Simulation summary

r2SCAN+rVV10 predicts that Cl4 Cu1 Zn1 (space group P-1) has a me* (16° from [1−11]) of 4.8 mₑ and a me* (32° from [111]) of 7.2 mₑ.
r2SCAN+U gives CaAgCrCl6 (space group P-31c) an electron mass m* in the basal (ab) plane of 4.6 mₑ and a me* along c of 1.8 mₑ.
r²SCAN gives Ag2 Se6 Ta1 V2 (space group C2/m) an effective mass of conduction electrons along a direction inclined 7° to the reciprocal lattice vector a* of 1.9 mₑ, an electron mass parallel to the b-axis of 3.2 mₑ and an effective mass of electrons at an angle of 7° to the crystallographic c axis of 6.3 mₑ.
r2SCAN+rVV10 gives F2 N3 O1 P1 (space group P-1) an effective electron mass at 19° to the ab-plane normal of 7.4 mₑ, an effective mass of conduction electrons along a direction inclined 22° to the reciprocal lattice vector a* of 23 mₑ and an effective mass of electrons at an angle of 13° to the crystallographic b axis of 47 mₑ.
r2SCAN+rVV10 gives C24H26N4O14 (space group P-1) an effective mass of electrons at an angle of 7° to the crystallographic b axis of 4.5 mₑ and an effective mass of electrons at an angle of 18° to the crystallographic c axis of 30 mₑ.
r2SCAN+rVV10 gives BaGeS3 (space group C2/m) a me* (7° from [10−1]) of 0.70 mₑ, an effective electron mass at 31° to the ab-plane normal of 1.3 mₑ and an electron mass parallel to the b-axis of 1.5 mₑ.
r²SCAN predicts that Al1 Pd2 Sb1 Ti2 (space group I-42d) has an electron mass m* in the basal (ab) plane of 1.1 mₑ and a me* along c of 1.3 mₑ.
r²SCAN predicts that Ag3 Al1 Ga2 Se6 (space group I-4) has an electron mass m* in the basal (ab) plane of 0.14 mₑ and a me* along c of 0.13 mₑ.
r2SCAN+rVV10 predicts that C8H22MnSi2 (space group P-1) has an electron effective mass along the a axis of 1.8 mₑ.
r2SCAN+rVV10 gives Cl1 Cs4 H1 Te1 (space group I4mm) an electron mass m* in the basal (ab) plane of 0.39 mₑ and a me* along c of 0.69 mₑ.
r2SCAN+rVV10 gives Ag3 Br7 Tc1 (space group Cm) an electron mass parallel to the b-axis of 5.8 mₑ, a me* (23° from [101]) of 7.9 mₑ and a me* (4° from [10−1]) of 9.8 mₑ.
r2SCAN+rVV10 predicts that C6H8N4O6S2 (space group C2/c) has an effective electron mass at 7° to the ab-plane normal of 7.0 mₑ, an electron mass parallel to the b-axis of 7.1 mₑ and an electron mass 7° off the a-axis of 14 mₑ.
r2SCAN+rVV10 gives Ba2 Cl2 Mg1 S2 (space group I4/mmm) an electron mass m* in the basal (ab) plane of 0.63 mₑ and a me* along c of 1.1 mₑ.
r²SCAN gives O2 Zr1 (space group Pbca) a me* along c of 0.59 mₑ, an electron mass parallel to the b-axis of 1.1 mₑ and an electron effective mass along the a axis of 3.3 mₑ.
r2SCAN+U gives chiolite-type Na5Cr3F14 an electron effective mass along the a axis of 1.7 mₑ and an electron mass parallel to the b-axis of 2.0 mₑ.
r²SCAN predicts that Mg1 Na4 O6 Te1 (space group C2) has an effective mass of conduction electrons along a direction inclined 9° to the reciprocal lattice vector a* of 0.44 mₑ, an electron mass parallel to the b-axis of 0.45 mₑ and an effective mass of electrons at an angle of 9° to the crystallographic c axis of 0.49 mₑ.
r²SCAN gives K3Hg2CdF9 (space group P-3m1) an electron mass m* in the basal (ab) plane of 0.43 mₑ and a me* along c of 0.47 mₑ.
r2SCAN+rVV10 predicts that C15H12BrClN2O3 (space group Cc) has an electron mass parallel to the b-axis of 0.96 mₑ and an effective mass of conduction electrons along a direction inclined 2° to the reciprocal lattice vector a* of 2.2 mₑ.
r2SCAN+rVV10 predicts that Ce1 Cu2 K2 Se4 (space group C2/m) has an electron mass parallel to the b-axis of 8.7 mₑ.
r2SCAN+U predicts that Ca2 In1 Mn1 O5 (space group P21) has an effective electron mass at 16° to the ab-plane normal of 1.4 mₑ, an electron mass 16° off the a-axis of 2.6 mₑ and an electron mass parallel to the b-axis of 2.8 mₑ.
r2SCAN+U+rVV10 predicts that Cs2Tl2MnCl6 (space group C2/m) has a me* (11° from [101]) of 0.64 mₑ, an electron mass parallel to the b-axis of 0.72 mₑ and a me* along [10−1] of 1.8 mₑ.
r²SCAN predicts that Cd4OS3 (space group Pmn21) has a me* along c of 0.14 mₑ, an electron mass parallel to the b-axis of 0.15 mₑ and an electron effective mass along the a axis of 0.16 mₑ.
r²SCAN gives Ga1 Gd3 S6 (space group Cmc21) an electron effective mass along the a axis of 1.1 mₑ, a me* along c of 3.0 mₑ and an electron mass parallel to the b-axis of 3.1 mₑ.
r2SCAN+U predicts that Ca1 Co1 O6 Te1 (space group Cc) has an effective mass of conduction electrons along a direction inclined 12° to the reciprocal lattice vector a* of 20 mₑ and an electron mass parallel to the b-axis of 28 mₑ.